{"formula": "K3Pr2YS6 (potassium praseodymium yttrium sulfide)", "sg": "C2/m", "xc": "PET-OMat-S (machine-learned potential)", "volume of the unit cell (Z = 2) [Å³]": 669.0, "volume per atom [Å³]": 27.88}
{"formula": "Sr2IrAuIn4", "sg": "Pm", "xc": "PET-OMat-S (machine-learned potential)", "volume of the unit cell (Z = 1) [Å³]": 204.6}
{"formula": "cubic CsCdCl3", "xc": "WC", "unit cell volume (5 atoms) [Å³]": 140.5}
{"formula": "LaPb3 intermetallic", "sg": "Pm-3m", "xc": "CHGNet 0.3.0 (machine-learned potential)", "unit cell volume (4 atoms) [Å³]": 123.6}
{"formula": "Ag2 B2 Hf1 O6", "sg": "C2/m", "xc": "r2SCAN+rVV10", "unit cell volume (Z = 2) [Å³]": 256.3}
{"formula": "Al4 As3 Ga1 P2", "sg": "I-4m2", "xc": "PBEsol+D3(BJ)", "volume of the conventional unit cell [Å³]": 433.4, "number of formula units Z": 2}
{"formula": "Bi1 S5 Sb1 Sn2", "sg": "R3m", "xc": "r2SCAN+rVV10", "volume of the unit cell (hexagonal axes, 27 atoms) [Å³]": 695.8}
{"formula": "TiMoS4 (titanium molybdenum sulfide)", "sg": "P2/m", "xc": "PBE+D3(BJ)", "conventional cell volume [Å³]": 106.8, "number of formula units Z": 1, "volume per atom [Å³]": 17.80}
{"formula": "Sr2ZrTiO6", "sg": "P4mm", "xc": "PBEsol", "cell volume V (10 atoms) [Å³]": 130.5}
{"formula": "BaSrAuN (barium strontium gold nitride)", "sg": "R3m", "xc": "r²SCAN", "unit cell volume (hexagonal axes) [Å³]": 312.5, "number of atoms in the cell": 12, "volume per atom [Å³]": 26.04}
{"formula": "C11H8Cl3HgN3O", "sg": "P-1", "xc": "r2SCAN+rVV10", "volume of the unit cell [Å³]": 639.4, "number of atoms in the cell": 54}
{"formula": "AlP", "sg": "P42/mnm", "xc": "r²SCAN", "volume of the unit cell [Å³]": 172.0, "number of atoms in the cell": 8, "volume per atom [Å³]": 21.50}